Computed values

LiMnTiBr6 (P312, trigonal); r2SCAN+U+rVV10 (remark: the magnetic order is undecided); total spin moment per formula unit 0.00 μB
SrHfO3 (Pnma, orthorhombic); DFT (r2SCAN); total spin moment per formula unit 0.00 μB
HfCl2 (Pnma, orthorhombic); r2SCAN+rVV10; total spin moment per formula unit 0.00 μB
Pd3Si (I-4); DFT (r2SCAN); total spin moment per formula unit 0.00 μB
CeB2C (R-3m, rhombohedral); DFT (r2SCAN); total spin moment per formula unit 0.00 μB
Mn2InCr3Se8 (R-3m); hybrid DFT (HSE06); total spin moment per formula unit 19.00 μB
tetragonal SiS2; DFT (r2SCAN); total spin moment per formula unit 0.00 μB
Hg3In3As4Se2 (P-4m2, tetragonal); DFT-PBE; total spin moment per formula unit 0.00 μB